DFT results

formula & space group & system & method & remark & result \\
\hline
Ba$_3$O$_9$SrTa$_2$ & P6$_3$/m & point defect $\mathrm{S_{O}}$ (5-fold site), site fraction 1/18 & r2SCAN+D3(BJ) & - & calculated maximum gap around the Fermi energy 3.368 eV; calculated highest occupied to lowest unoccupied eigenvalue gap 3.368 eV \\
DyO$_6$RhSr$_3$ & R$\bar{3}$c & - & r2SCAN & - & shear modulus μ 65.7 GPa; E 167 GPa; Poisson ratio 0.27; mass per unit volume 6.64 g/cm3; K 118 GPa; universal elastic anisotropy index 0.31 \\
B-O$_5$Ta$_2$ & C2/c & - & r2SCAN & - & Fröhlich polaron coupling constant for holes 4.30; polaron binding energy for holes 394 meV; mean longitudinal optical phonon energy 86 meV \\
B$_4$S$_7$Sn & Pmn2$_1$ & - & r2SCAN & - & static dielectric constant ε$_0$ 12.7 \\
O$_{24}$P$_6$V$_4$Zn & P$\bar{1}$ & - & r2SCAN+U & - & conduction-band density-of-states effective mass 6.6 mₑ; N$_C$ (300 K) 4.2e+20 cm⁻³; separation between the lowest conduction band and the next one of the same spin 0.02 eV; m$_h$* 42 mₑ; m*$_{DOS}$,h 11 mₑ; effective density of states for holes at T = 300 K 9.4e+20 cm⁻³ \\
HfSiY & P4/nmm & - & r2SCAN & - & electric field gradient V$_{zz}$ at Y -5.13 ×10²¹ V/m²; electric field gradient asymmetry η at the yttrium nucleus 0.00; electric field gradient V$_{zz}$ at Si 0.05 ×10²¹ V/m²; electric field gradient asymmetry η at the silicon nucleus 0.00 \\
BaO$_4$RbU & I4mm & - & r2SCAN+U & - & calculated bandgap 2.36 eV \\
Al$_5$Co$_2$Ta & I4/mmm & - & r2SCAN & - & density of electronic states g(E) within roughly 0.2 eV on either side of the Fermi level 0.158 states/eV per atom; Voigt–Reuss–Hill shear modulus 117.2 GPa; Young's modulus (Voigt–Reuss–Hill average) 283.2 GPa; elastic stiffness c11 313.2 GPa; elastic stiffness c12 85.97 GPa; elastic stiffness c13 97.19 GPa \\
K$_2$O$_7$Pu$_2$ & C2/c & - & r2SCAN & - & first-neighbor distance r(Pu–O) 1.83 Å; first-neighbor distance r(K–O) 2.62 Å \\
AgCuSnTe$_3$ & P2$_1$/m & - & SevenNet-l3i5 (machine-learned potential) & without LO-TO splitting & ω$_{max}$(Γ) 172 cm^-1 \\
MnFe3Sb2(PO4)6 & P1 & - & r2SCAN+U shifted to the HSE06 gap & - & RI (long-wavelength limit) 1.80; electronic contribution to the dielectric constant 3.25; refractive index at 589 nm 1.85; static electronic birefringence 0.071; Δn(589 nm) 0.081; V$_d$ 23 \\
ordered PdTe$_{1.6}$Se$_{0.4}$ & Cm & - & r2SCAN+rVV10 & - & heat of formation -0.34 eV/atom \\